First-principles data

CsNb3Sb5 in P6/mmm
functional: r2SCAN+rVV10
magnetization M: 0.00 Bohr magnetons per atom

Ni4IrSn in C2/m
functional: r2SCAN meta-GGA
magnetization M: 0.00 Bohr magnetons per atom